Crystal; Space group; Theory; Result
Zn2GeSiSbP3; #1; PBEsol; "unit cell volume 168.2 Å³; number of formula units Z 1"
WMo2Fe; #35; r2SCAN; "unit cell volume (8 atoms) 118.6 Å³; volume per atom 14.82 Å³"
bismuthinite (Bi2S3); -; PET-OMat-S+D3(BJ) (machine-learned potential); unit cell volume (Z = 4) 483.2 Å³
TaRuGe; P4/nmm; PET-MAD-S 1.6 (machine-learned potential); "unit-cell volume 96.14 Å³; number of formula units Z 2"
AgGa4P3Se2; C2/c; r2SCAN+rVV10; "unit-cell volume 856.8 Å³; number of formula units Z 4"
Hf2GeO2; #2; r2SCAN; cell volume (Z = 16) 1146 Å³
TiTaVAl5; #123; r2SCAN+SOC; "unit-cell volume 123.8 Å³; number of atoms in the cell 8"
Ge4TeSe3; #160; r2SCAN+rVV10; "unit cell volume (hexagonal axes) 587.3 Å³; number of formula units Z 3"
CdHgO2; #123; PBE; "volume of the conventional unit cell 57.85 Å³; number of formula units Z 1; volume per atom 14.46 Å³"
Na2Mg2(SO4)3; #15; r2SCAN; "cell volume V 949.2 Å³; number of formula units Z 4; volume per atom 12.49 Å³"
Ge5Sn; #4; GFN1-xTB (tight binding); conventional cell volume (12 atoms) 269.8 Å³
ZrMo2CN2; #44; SOGGA; "volume of the conventional unit cell 128.9 Å³; number of formula units Z 2"